film of Ni₃Ga on 6H-SiC(0001̄) / r2SCAN with HSE06 band edges (remark: this method failed its lab check) / electron barrier 0.82 eV / hole barrier 2.09 eV
film of strontium on zinc selenide (001) / r2SCAN with HSE06 band edges (remark: this method failed a lab check: a barrier's change between two contacts on one III–V crystal; this method failed a lab check: a barrier's change between two nitrides or other such compounds on Si or Ge) / electron barrier 0.15 eV / hole barrier 2.14 eV
HfIr₃(110) on calcium monophosphide (101̄0) / r2SCAN+rVV10 with HSE06 band edges (remark: this method failed a lab check: a barrier's change between two metals on one substrate) / electron barrier 0.52 eV / hole barrier 0.50 eV
SmRh(110) on beryllium sulfide (110) / r2SCAN+rVV10 with HSE06 band edges (remark: this method failed a lab check: a barrier's change between two metals on one substrate; 4f levels left out) / electron barrier 0.97 eV / hole barrier 3.10 eV
film of palladium silicide on 3C-SiC(110) / r2SCAN with HSE06 band edges (remark: this method failed its lab check) / electron barrier 0.47 eV / hole barrier 1.75 eV
film of indium bismuthide on zinc oxide (0001) / r2SCAN with HSE06 band edges (remark: this method failed its lab check) / electron barrier -0.26 eV / hole barrier 2.76 eV
Fm-3m Cu(100) on Pnma YAlO3(001), fit 4 / r2SCAN+rVV10 with HSE06 band edges (remark: this method failed a lab check: a barrier's change between two metals on one substrate) / electron barrier 3.27 eV / hole barrier 4.08 eV
monolayer titanium trisulfide in contact with tantalum disulfide / r2SCAN+rVV10 with HSE06 band edges (remark: this method failed a lab check: a barrier's change between two contacts, against spectra) / electron barrier 0.927 eV / hole barrier 0.189 eV
ruthenium dioxide (100) on TlAgTe(001) / r2SCAN+rVV10 with HSE06 band edges (remark: this method failed a lab check: a barrier's change between two metals on one substrate) / electron barrier 0.77 eV / hole barrier 0.11 eV
film of Pt₂Ge on Cd₂SeTe(001) / r2SCAN with HSE06 band edges (remark: this method failed a lab check: a barrier's change between two contacts on one III–V crystal; this method failed a lab check: a barrier's change between two nitrides or other such compounds on Si or Ge) / electron barrier 0.0818 eV / hole barrier 1.01 eV
Rh2Ge on AlGaN2(0001) / r2SCAN with HSE06 band edges (remark: this method failed its lab check) / electron barrier 1.38 eV / hole barrier 2.80 eV
interface between palladium(111) and hafnium germanate (112) / r2SCAN+rVV10 with HSE06 band edges / electron barrier 3.21 eV
hexagonal carbon(0001) on CuRhO₂(011̄2) / r2SCAN+rVV10 with HSE06 band edges (remark: this method failed a lab check: a barrier's change between two metals on one substrate) / electron barrier 1.17 eV / hole barrier 1.12 eV
Pm-3m ScRh3(110) on Pnma GdGaO3(001) / r2SCAN+rVV10 with HSE06 band edges (remark: this method failed a lab check: a barrier's change between two metals on one substrate; 4f levels left out) / electron barrier 2.45 eV / hole barrier 3.37 eV
interface between niobium(110) and scandium nitride (001) / r2SCAN+rVV10 with HSE06 band edges / electron barrier -0.48 eV
gallium nitride with an a-Sr₀.₈Nb₀.₂O₁.₃ overlayer / r2SCAN with hybrid band edges (remark: a learned potential made the glass; this method failed a lab check: barrier for electrons) / electron barrier 1.534 eV
film of HfIr₃ on SiGe(001) / r2SCAN with HSE06 band edges (remark: this method failed its lab check) / electron barrier 0.65 eV / hole barrier 0.39 eV
film of ScCu on aluminum nitride (0001̄) / r2SCAN with HSE06 band edges (remark: this method failed its lab check) / electron barrier 1.48 eV / hole barrier 4.12 eV
bcc tungsten(110) on La₃TaO₇(001) / r2SCAN+rVV10 with HSE06 band edges (remark: this method failed a lab check: a barrier's change between two metals on one substrate) / electron barrier 1.57 eV / hole barrier 3.35 eV
film of ScIn₃ on diamond(001) / r2SCAN with HSE06 band edges (remark: this method failed its lab check) / electron barrier 4.07 eV / hole barrier 1.22 eV
film of zirconium on silicon(111) / r2SCAN with HSE06 band edges / electron barrier 0.36 eV / hole barrier 0.76 eV; vs experiment: Zr on Si: Schottky barrier for electrons = 0.55 eV (n-type Si, contact is silicide formed by reaction of the metal), Schottky barrier for holes = 0.55 eV ((111) face, p-type, polycrystalline contact, photoresponse)
film of nickel on cadmium telluride (110) / r2SCAN with HSE06 band edges (remark: this method failed a lab check: a barrier's change between two contacts on one III–V crystal; this method failed a lab check: a barrier's change between two nitrides or other such compounds on Si or Ge) / electron barrier 0.06 eV / hole barrier 1.18 eV; vs experiment: Ni on CdTe: Schottky barrier for electrons = 0.83 eV (300 K, n-type; average where reported values spread), Schottky barrier for holes = 0.65 eV (p-type, Br2-methanol-etched surface)
interface between cobalt(0001) and lithium chloride (001) / r2SCAN+rVV10 with HSE06 band edges / electron barrier 3.75 eV
tantalum(111) on Mg₄Ta₂O₉(0001) / r2SCAN+rVV10 with HSE06 band edges (remark: this method failed a lab check: a barrier's change between two metals on one substrate) / electron barrier 1.08 eV / hole barrier 4.80 eV
monoclinic molybdenum dioxide (101̄) on magnesium bismuthate (101) / r2SCAN+rVV10 with HSE06 band edges (remark: this method failed a lab check: a barrier's change between two metals on one substrate) / electron barrier -1.05 eV / hole barrier 2.11 eV
film of erbium arsenide on Cd₂SeTe(001) / r2SCAN with HSE06 band edges (remark: this method failed a lab check: a barrier's change between two contacts on one III–V crystal; this method failed a lab check: a barrier's change between two nitrides or other such compounds on Si or Ge; 4f levels left out) / electron barrier 0.21 eV / hole barrier 0.89 eV
monolayer hafnium disulfide in contact with iridium oxide (110) / r2SCAN+rVV10 with HSE06 band edges (remark: this method failed a lab check: a barrier's change between two contacts, against spectra) / electron barrier 0.965 eV / hole barrier 1.09 eV
MgCu2 on 4H-SiC(0001) / r2SCAN with HSE06 band edges (remark: this method failed its lab check) / electron barrier 1.68 eV / hole barrier 1.46 eV
monolayer gallium selenide in contact with Ti₃C₂Cl₂ / r2SCAN+rVV10 with HSE06 band edges (remark: this method failed a lab check: a barrier's change between two contacts, against spectra) / electron barrier 1.25 eV / hole barrier 1.74 eV
C2/m CuAl(10-1) on R-3m MgCN2(01-12) / r2SCAN+rVV10 with HSE06 band edges (remark: this method failed a lab check: a barrier's change between two metals on one substrate) / electron barrier 1.54 eV / hole barrier 3.48 eV
F_i at the NiGe(001)/Ge(001) interface, 1.03 × 10¹⁴ atoms per square centimeter / DFT-HSE06 (remark: another sort of site lies lower; the Fermi level reaches a band edge; an idealized interface; the same calculation in r2SCAN failed its lab check) / electron barrier 0.75 eV / hole barrier -0.01 eV
P6/mmm SrPd5(11-21) on P63mc AlN(10-10) / r2SCAN+rVV10 with HSE06 band edges (remark: this method failed a lab check: a barrier's change between two metals on one substrate) / electron barrier 3.40 eV / hole barrier 2.24 eV